Computed values

## Ag1 Co2 La1 (P4/mmm)
GGA-PBEsol results
volume per atom: 16.3 Å³ per atom